Computed values

* tetragonal CuIn8Y2 (space group P4/mmm, #123): r2SCAN meta-GGA convex hull distance ΔE_hull 19 meV/atom, E_coh 3.23 eV atom⁻¹, DOS at the Fermi level 0.34 per eV per atom, γ_bare 8.9 mJ/(mol K²), calculated density 7.40 g/cm³
* orthorhombic Am2CuKS4 (space group Cmcm, #63): r2SCAN meta-GGA convex hull distance ΔE_hull 0.0 meV/atom, E_coh 4.31 eV atom⁻¹, DOS at the Fermi level 0.60 per eV per atom, γ_bare 11.36 mJ/(mol K²), calculated density 6.24 g/cm³, formation enthalpy with spin-orbit coupling -1.699 eV atom⁻¹
* LaRh2Cu4 (space group I4/mmm): r2SCAN meta-GGA convex hull distance ΔE_hull 111 meV/atom, E_coh 4.54 eV atom⁻¹, DOS at the Fermi level 0.40 per eV per atom, γ_bare 6.65 mJ/(mol K²), calculated density 9.35 g/cm³
* orthorhombic AlInSr (space group Pnma, #62): r2SCAN meta-GGA convex hull distance ΔE_hull 17 meV/atom, E_coh 3.04 eV atom⁻¹, DOS at the Fermi level 0.21 per eV per atom, γ_bare 1.50 mJ/(mol K²), calculated density 4.64 g/cm³
* orthorhombic BaCa2O5Ru (space group Immm, #71): r2SCAN meta-GGA convex hull distance ΔE_hull 39 meV/atom, E_coh 5.51 eV atom⁻¹, DOS at the Fermi level 0.10 per eV per atom, γ_bare 2.07 mJ/(mol K²), calculated density 5.29 g/cm³
* orthorhombic CoGe2Y (space group Cmcm, #63): r2SCAN meta-GGA convex hull distance ΔE_hull 2 meV/atom, E_coh 4.76 eV atom⁻¹, DOS at the Fermi level 0.43 per eV per atom, γ_bare 4.04 mJ/(mol K²), calculated density 6.95 g/cm³
* monoclinic Ag4Cu2F9 (space group C2/c, #15): r²SCAN+U convex hull distance ΔE_hull 57 meV/atom, DOS at the Fermi level 0.34 per eV per atom, γ_bare 12.0 mJ/(mol K²), calculated density 5.72 g/cm³
* La6Mg23Sb (space group Fm-3m): r2SCAN meta-GGA convex hull distance ΔE_hull 0.0 meV/atom, E_coh 2.41 eV atom⁻¹, DOS at the Fermi level 0.63 per eV per atom, γ_bare 44.7 mJ/(mol K²), calculated density 3.16 g/cm³, formation enthalpy with spin-orbit coupling -0.225 eV atom⁻¹
* La14ZnIn (space group P4/mmm): r2SCAN meta-GGA convex hull distance ΔE_hull 46 meV/atom, E_coh 3.78 eV atom⁻¹, DOS at the Fermi level 1.01 per eV per atom, γ_bare 38.1 mJ/(mol K²), calculated density 6.37 g/cm³
* tetragonal PtRh2Sn (space group P4/mmm, #123): r2SCAN meta-GGA convex hull distance ΔE_hull 6 meV/atom, E_coh 5.29 eV atom⁻¹, DOS at the Fermi level 0.73 per eV per atom, γ_bare 6.88 mJ/(mol K²), calculated density 13.95 g/cm³, formation enthalpy with spin-orbit coupling -0.320 eV atom⁻¹
* rhombohedral TaTe8V3 (space group R-3m, #166): r²SCAN+rVV10 convex hull distance ΔE_hull 65 meV/atom, E_coh 4.05 eV atom⁻¹, DOS at the Fermi level 0.51 per eV per atom, γ_bare 14.5 mJ/(mol K²), calculated density 6.89 g/cm³, formation enthalpy with spin-orbit coupling -0.452 eV atom⁻¹
* cubic OSc3Zn (space group Pm-3m, #221): r2SCAN meta-GGA convex hull distance ΔE_hull 0.0 meV/atom, E_coh 4.80 eV atom⁻¹, DOS at the Fermi level 0.42 per eV per atom, γ_bare 5.00 mJ/(mol K²), calculated density 4.37 g/cm³
* monoclinic Ag2CuS6Te2 (space group C2/m, #12): r2SCAN meta-GGA convex hull distance ΔE_hull 104 meV/atom, E_coh 2.90 eV atom⁻¹, DOS at the Fermi level 0.29 per eV per atom, γ_bare 7.6 mJ/(mol K²), calculated density 5.11 g/cm³, formation enthalpy with spin-orbit coupling 0.009 eV atom⁻¹
* Sc3AsS (space group Pnma): r2SCAN meta-GGA convex hull distance ΔE_hull 31 meV/atom, E_coh 5.06 eV atom⁻¹, DOS at the Fermi level 0.62 per eV per atom, γ_bare 7.25 mJ/(mol K²), calculated density 4.19 g/cm³
* tetragonal GaLa2Rh4Sb3 (space group P-4m2, #115): r2SCAN meta-GGA convex hull distance ΔE_hull 3 meV/atom, E_coh 4.96 eV atom⁻¹, DOS at the Fermi level 0.58 per eV per atom, γ_bare 13.6 mJ/(mol K²), calculated density 8.90 g/cm³, formation enthalpy with spin-orbit coupling -0.948 eV atom⁻¹
* La3Rh2Cu2Ge4 (space group Immm): r2SCAN meta-GGA convex hull distance ΔE_hull 2 meV/atom, E_coh 5.02 eV atom⁻¹, DOS at the Fermi level 0.54 per eV per atom, γ_bare 14.1 mJ/(mol K²), calculated density 7.74 g/cm³
* tetragonal Hf3MnRu4 (space group P4/mmm, #123): r2SCAN meta-GGA convex hull distance ΔE_hull 27 meV/atom, E_coh 6.59 eV atom⁻¹, DOS at the Fermi level 0.44 per eV per atom, γ_bare 8.24 mJ/(mol K²), calculated density 12.8 g/cm³, formation enthalpy with spin-orbit coupling -0.659 eV atom⁻¹
* Pd2Au3 (space group Cmcm): r2SCAN meta-GGA convex hull distance ΔE_hull 12 meV/atom, E_coh 3.79 eV atom⁻¹, DOS at the Fermi level 0.28 per eV per atom, γ_bare 3.25 mJ/(mol K²), calculated density 16.19 g/cm³, formation enthalpy with spin-orbit coupling -0.103 eV atom⁻¹
* UPt (space group Cmcm): r2SCAN meta-GGA convex hull distance ΔE_hull 0.0 meV/atom, E_coh 6.42 eV atom⁻¹, DOS at the Fermi level 1.18 per eV per atom, γ_bare 5.54 mJ/(mol K²), calculated density 15.7 g/cm³, formation enthalpy with spin-orbit coupling -0.844 eV atom⁻¹; vs observed: UPt (phase not stated): Sommerfeld coefficient 110 mJ/(mol K²) (polycrystal, fit below 10 K with spin-wave term, specific heat)
* tetragonal LaSnY2 (space group P4/mmm, #123): r2SCAN meta-GGA convex hull distance ΔE_hull 114 meV/atom, E_coh 4.32 eV atom⁻¹, DOS at the Fermi level 0.92 per eV per atom, γ_bare 8.72 mJ/(mol K²), calculated density 6.06 g/cm³, formation enthalpy with spin-orbit coupling -0.465 eV atom⁻¹
* orthorhombic FeSiTi (space group Pnma, #62): r2SCAN meta-GGA convex hull distance ΔE_hull 0.0 meV/atom, E_coh 5.32 eV atom⁻¹, DOS at the Fermi level 0.25 per eV per atom, γ_bare 1.80 mJ/(mol K²), calculated density 5.45 g/cm³; vs observed: FeSiTi (ordered Fe2P-type superstructure, orthorhombic, Ima2): density 5.51 g/cm³ (X-ray density)
* monoclinic Rh2S4Ti (space group C2/m, #12): r2SCAN meta-GGA convex hull distance ΔE_hull 75 meV/atom, E_coh 4.82 eV atom⁻¹, DOS at the Fermi level 0.12 per eV per atom, γ_bare 1.96 mJ/(mol K²), calculated density 5.34 g/cm³
* tetragonal La2Ni3RhSn4 (space group P-4m2, #115): r2SCAN meta-GGA convex hull distance ΔE_hull 19 meV/atom, E_coh 4.66 eV atom⁻¹, DOS at the Fermi level 0.55 per eV per atom, γ_bare 13.0 mJ/(mol K²), calculated density 8.28 g/cm³, formation enthalpy with spin-orbit coupling -0.627 eV atom⁻¹
* monoclinic Cu3S2Se2Si (space group C2, #5): r2SCAN meta-GGA convex hull distance ΔE_hull 4 meV/atom, E_coh 3.86 eV atom⁻¹, DOS at the Fermi level 0.75 per eV per atom, γ_bare 14.16 mJ/(mol K²), calculated density 4.84 g/cm³